Simulation summary

Ba2PI [R-3m] by G0W0 from r2SCAN -> least direct gap by G0W0 from r2SCAN 2.36 eV, excess of the least direct gap over the band gap by G0W0 from r2SCAN 0.00 eV
Cs2CdSnTe4 [I-42m, No. 121] by G0W0 from r2SCAN -> least direct gap by G0W0 from r2SCAN 2.57 eV, excess of the least direct gap over the band gap by G0W0 from r2SCAN 0.47 eV